Calculated properties

1. Ca1 Co1 F6 Mg1 (space group P-31c, no. 163): r²SCAN+U energy above the hull (EAH) 26 meV/atom, density 3.43 g cm⁻³
2. As6 Ba1 Sr1 (space group Cm, no. 8), (110) face, outermost layer half a layer of As, subsurface As and Sr: r²SCAN+rVV10 work function φ 4.25 eV
3. Ca3GaAs3 (space group Pnma): HSE06 with spin–orbit coupling a-axis electrical conductivity per relaxation time σ/τ of the undoped material at 600 K 0.00027 ×10¹⁸ per Ω m s, a-axis electrical conductivity per relaxation time σ/τ of the undoped material at 900 K 0.011 ×10¹⁸ per Ω m s, undoped conductivity σ along lattice vector b divided by scattering time τ at 600 K 0.0010 ×10¹⁸ per Ω m s, undoped conductivity σ along lattice vector b divided by scattering time τ at 900 K 0.043 ×10¹⁸ per Ω m s, undoped electrical conductivity over relaxation time along the c axis at 600 K 0.00018 ×10¹⁸ per Ω m s, undoped electrical conductivity over relaxation time along the c axis at 900 K 0.0065 ×10¹⁸ per Ω m s
4. Li5 Tl2 (space group R-3m, no. 166): r2SCAN room-temperature resistivity 20.0 μΩ cm
5. CdSc2S4 thiospinel, free holes: r²SCAN with spin–orbit coupling maximum PF/τ at 300 K 13 ×10¹⁰ W/(m K² s), maximum PF/τ at 600 K 36 ×10¹⁰ W/(m K² s), maximum PF/τ at 900 K 58 ×10¹⁰ W/(m K² s)
6. Pd1 Sc1 Zn11 (space group C2/m, no. 12): r2SCAN DOS(E_F) 0.36 per eV per atom
7. LaMg15 (space group P-6m2): r2SCAN La 5d partial density of states at the Fermi level per eV per La atom 1.58, La 4f partial density of states at the Fermi level per eV per La atom 0.074
8. Bi3 F22 Sb3 (space group P1, no. 1): HSE06 formation energy from the elements -2.42 eV/atom
9. Ti on SiGe(110): r²SCAN with HSE06 band edges Φ_Bn 0.60 eV, Φ_Bp 0.43 eV
10. C12H4B2Br2Cl4 (space group C2/c, no. 15): r²SCAN+rVV10 electron density-of-states effective mass 5.9 m_e, N_C (300 K) 3.6e+20 cm^-3, energy separation between the two lowest conduction bands 0.00 eV, effective mass of a hole (m*_h) 12 m_e, hole DOS mass m_dh 11 m_e, valence band effective density of states N_v at 300 K 8.9e+20 cm^-3
11. nickel tantalate (space group P4_2/mnm, no. 136): r²SCAN+U formation energy from the elements -2.79 eV/atom
12. caesium sodium bismuth chloride (space group Fm-3m, no. 225): r²SCAN+rVV10 G 13.0 GPa, modulus of elasticity 32.9 GPa, Poisson's ratio 0.27, density 3.78 g cm⁻³, bulk modulus (K) 23.6 GPa, universal anisotropy 0.64
13. Ni6 Pt5 (space group P1, no. 1): r2SCAN (remark: metallic, and in good metals electrons carry most of the heat) B/G 2.49, P-wave velocity V_P 4.64 km/s, S-wave velocity V_S 2.37 km/s, Debye sound velocity v_D 2.66 km/s, Debye temperature (Θ_D) 336 K, minimum lattice thermal conductivity κ_min 0.94 W/(m·K)
14. Li2 P2 Se6 (space group C2/m, no. 12): r2SCAN mean Bader charge on lithium atoms 0.90 e, mean Bader charge on phosphorus atoms 0.50 e, mean Bader charge on selenium atoms -0.47 e
15. Ca3 Fe1 Mg1 Na1 O14 Si4 (space group P1, no. 1): r²SCAN+U μ_Fe 3.82 μ_B
16. Fe1 Li3 Na2 O4 (space group Pnnm, no. 58): r²SCAN+U nearest-neighbour Li–O distance 1.86 Å, nearest-neighbour Fe–O distance 1.87 Å, nearest-neighbour Na–O distance 2.40 Å
17. Ag1 F6 Na1 Pt1 (space group P312, no. 149): r²SCAN+rVV10 volume per atom 14.4 A^3/atom
18. B1 Br12 Ce7 (space group R-3, no. 148): r²SCAN+U formation energy from the elements -1.91 eV/atom
19. Bi1 Mo1 O4 (space group P2_1/c, no. 14), temperature: 300: Boltzmann equation in r²SCAN r2SCAN average phonon linewidth-to-frequency ratio at 300 K 2.4 %, ratio of coherence conductivity κ_c to total lattice thermal conductivity κ_L at 300 K (BTE with the r2SCAN functional) 12.23 %
20. TiAl2/3C-SiC (100) Schottky junction: r²SCAN with HSE06 band edges (remark: this method failed its lab check) Φ_Bn 0.34 eV, Φ_Bp 1.88 eV
21. zinc(II) sulfide (space group P3m1, no. 156), Cl_S, 1a position (0, 0, 0.34), optimal growth conditions for forming this defect: r²SCAN with HSE06 band edges formation energy (E_F = E_g/2) 0.25 eV
22. Ca3 O6 Ru1 (space group R-3, no. 148), at a temperature of 600 K: r2SCAN cutoff frequency for 50% of the phonon heat transport 67 cm-1, cutoff frequency for 90% of the phonon heat transport 173 cm-1
23. palladous sulfate (space group C2/c, no. 15): r2SCAN m_e* (5° from c*) 3.0 m_e, electron effective mass along b 3.8 m_e, electron effective mass at 5° from the a axis 5.6 m_e
24. Co1 Na4 O6 Te1 (space group P2/c, no. 13), at a temperature of 600 K: r²SCAN+U cutoff frequency for 50% of the phonon heat transport 60 cm-1, cutoff frequency for 90% of the phonon heat transport 225 cm-1
25. Ag2 In1 Zr1 (space group P4mm, no. 99), Zr_Ag[0] (12-fold site), 32-atom supercell: PBEsol density of states within about 0.4 eV of the Fermi energy 0.624 states/eV per atom
26. Al1 Mg4 Pd5 (space group P4/mmm, no. 123): r2SCAN nearest-neighbour Pd–Al distance 2.61 Å, nearest-neighbour Mg–Pd distance 2.73 Å
27. C33H24N4 (space group P1, no. 1): r²SCAN+rVV10 energy above the hull (EAH) 195 meV/atom, cohesive energy per atom 5.37 eV/atom, density 1.39 g cm⁻³
28. At2 H1 La1 (space group P6_3/mmc, no. 194): HSE06 computed electronic band gap of a single layer 3.81 eV
29. P1 Rh1 Sc1 (space group Pnma, no. 62): r²SCAN+rVV10 volume per atom 15.0 A^3/atom
30. B2 N1 P1 (space group P-4m2, no. 115), under biaxial strain of +1.2% in the (110) plane: PET-OMat-S (machine-learned potential) κ_l,avg (300 K) 58.83 W/(m·K), κ_ph(300 K) perpendicular to the c axis 62.60 W/(m·K), lattice thermal conductivity in the c direction at 300 K 51.29 W/(m·K), mean κ_lat of the monoisotopic crystal at T = 300 K 61.77 W/(m·K)
31. Fm-3m CdF2(111) on Fd-3m Si(111): r²SCAN+rVV10 shortest film–substrate distance 1.68 Å
32. F1 O2 Ru1 (space group Pnna, no. 52): r2SCAN high-frequency edge of the phonon DOS 696 cm-1, average phonon frequency ⟨ω⟩ 366 cm-1, equivalent Debye temperature for the first phonon frequency moment 703 K, largest phonon band gap 35 cm-1, ZPE 68.1 meV/atom, specific heat at constant volume at 298 K 0.495 J/g·K